First-principles data

Compound & Symmetry & Theory & Number of electrons in occupied 2p states per B atom & Normalized first moment of the occupied B 2p projected density of states about E_F [eV] \\
\hline
Ta3GeB2 & P63/mmc & r2SCAN & 2.5 & -3.36 \\